Calculated properties

r2SCAN with HSE06 band edges predicts that O on the Sb site (OSb) in Ti₂FePtSb₂ [I4̄2d, tetragonal] has a charge-state transition level (1+/0) referenced to the VBM of 0.73 eV and a charge-state transition level (1+/0) under the CBM of 0.87 eV.